Calculated properties

With r2SCAN+rVV10, we obtain for C10H10B2N4 (P21/m) a C 2p PDOS per atom integrated over occupied states of 2.8, an occupied C 2p band center relative to the valence band maximum of -4.41 eV, a H 1s PDOS per atom integrated over occupied states of 0.8, an occupied H 1s band center relative to the valence band maximum of -5.19 eV, a B 2p PDOS per atom integrated over occupied states of 2.1 and an occupied B 2p band center relative to the valence band maximum of -3.34 eV.